DFT results

Formula & Space group & Functional & Result \\
\hline
Mg7Pd & C2/m & r2SCAN & cell volume V 322.4 Å³; number of atoms in the cell 16 \\
Cd₂TeS & P-4m2 & r²SCAN+rVV10 & cell volume V 118.2 Å³; number of formula units Z 1 \\
VPd₅Te & P4/mmm & MACE-MPA-0 (machine-learned potential) & cell volume V (7 atoms) 119.0 Å³; volume per atom 17.00 Å³ \\
MnCuGa & P63/mmc & r2SCAN & cell volume V 82.56 Å³; number of atoms in the cell 6 \\
YSc₂Al₂ & P4/mbm & r2SCAN & cell volume V 227.5 Å³; number of formula units Z 2 \\
Hf₃ZnC₂Bi & C2/m & r2SCAN & cell volume V (28 atoms) 476.3 Å³ \\
HfSiC₂ & P-4m2 & PBE & cell volume V (4 atoms) 52.25 Å³; volume per atom 13.06 Å³ \\
PbCd₂Se₃ & Imm2 & r2SCAN & cell volume V 385.8 Å³; number of formula units Z 2; volume per atom 32.15 Å³ \\
TiF₄ & I4/mmm & r²SCAN+U+rVV10 & cell volume V 117.7 Å³; number of formula units Z 2; volume per atom 11.77 Å³ \\
SrZnGe₂O₆ & R-3 & PBEsol & cell volume V (hexagonal axes, 30 atoms) 396.3 Å³ \\
SrClBr & P4/nmm & r2SCAN & cell volume V (Z = 2) 187.2 Å³ \\
Ca₂Ag₃AuGe₂S₈ & P2 & PBEsol & cell volume V 339.6 Å³; number of formula units Z 1 \\